Bi5Cs7Sb6 [R-3m, no. 166] was studied in r²SCAN+rVV10, where its total magnetic moment per formula unit equals 0.00 μB.
Within LAK, RuIr [Cmmm] (remark: another spin order may be lower) is found to have a total magnetic moment of 1.52 μB/formula unit.
Ta2CaO4 [Cmm2, no. 35] was studied in HSE, where its total magnetic moment per formula unit equals 0.00 μB.
TaHfCsO5 [P21/m, no. 11] was studied in r²SCAN, where its magnetic moment equals 0.00 μB/formula unit.
Ni3ZnO4 [R-3m, no. 166] was studied in GGA-PBEsol, where its magnetic moment equals 0.00 μB/formula unit.
IrCrSbO6 [P42nm, no. 102] was studied in r²SCAN+U, where its net moment per formula unit equals 2.00 μB.
Within r²SCAN, CoIr5 [P-62m] is found to have a magnetic moment per formula unit of 0.00 μB.
MgSc2O [R-3m, no. 166] was studied in r²SCAN, where its magnetic moment equals 0.00 μB/formula unit.
Mn3MoN [Pm-3m, no. 221] was studied in r²SCAN (remark: the magnetic order is undecided), where its net magnetic moment equals 0.00 μB/formula unit.
CrMnBeO4 [Pnma, no. 62] was studied in r²SCAN, where its total spin moment equals 0.00 μB per formula unit.
Within LDA, AlMnLa2O6 [P4/mmm, no. 123] (remark: other calculations of this phase find no net moment) is found to have a magnetic moment of 2.52 μB/formula unit.
InCu2AuCo2 [P3m1, no. 156] was studied in GGA-PBEsol (remark: another spin order may be lower), where its total magnetic moment equals 2.14 μB per formula unit.
Within r²SCAN, NiTiO3 [C2/m] (remark: the magnetic order is undecided) is found to have a magnetic moment of 2.0 μB/formula unit.
Zn3Pd2Ca [P6/mmm, no. 191] was studied in r²SCAN, where its net moment equals 0.00 μB/formula unit.
CuUKSe3 [Cmcm, no. 63] was studied in LDA, where its magnetic moment per formula unit equals 2.00 μB.
Within r²SCAN, Ni7Ge [P-6m2, no. 187] is found to have a net moment per formula unit of 3.77 μB.